Crystal & Symmetry & Case & Functional & Remark & Result \\
\hline
rhombohedral MoS2 & - & substitutional niobium on the molybdenum site & r²SCAN+rVV10 with HSE06 band edges & - & (0/−1) level relative to the valence band maximum 0.08 eV; (0/−1) level's depth below the conduction band minimum 1.34 eV \\
Zn2SiO4 & I-42d, tetragonal & oxygen vacancy & DD-RSH-CAM & further charges may be stable & (+2/0) level relative to the valence band maximum 4.55 eV; (+2/0) level's depth below the conduction band minimum 2.27 eV \\